Simulation summary

crystal & space group & theory & energy above the convex hull [meV/atom] & cohesive energy (E_coh) [eV per atom] & DOS at E_F [per eV per atom] & bare linear specific-heat coefficient γ_b [mJ/(mol K²)] & D_calc [g/cm3] & heat of formation with spin-orbit effects included [eV per atom] \\
\hline
BaIrGe₃ & I4mm & r2SCAN & 0.0 & 4.72 & 0.34 & 3.95 & 8.53 & -0.556 \\